{"compound": "Lu2Co3Si5", "space_group": "Ibam, orthorhombic", "method": "DFT-r2SCAN", "conventional cell volume (40 atoms) [Å³]": 565.0}
{"compound": "PbMg5S3Se3", "space_group": "Cm, monoclinic", "method": "DFT-r2SCAN", "conventional cell volume [Å³]": 626.0, "number of formula units Z": 2, "volume per atom [Å³]": 26.09}
{"compound": "Nb3V3GeSi2", "space_group": "P-62m, hexagonal", "method": "SevenNet-l3i5 (machine-learned potential)", "conventional cell volume (Z = 1) [Å³]": 135.1, "volume per atom [Å³]": 15.01}
{"compound": "Ba4SrO5", "space_group": "I4/m, tetragonal", "method": "rSCAN", "conventional cell volume (20 atoms) [Å³]": 407.6}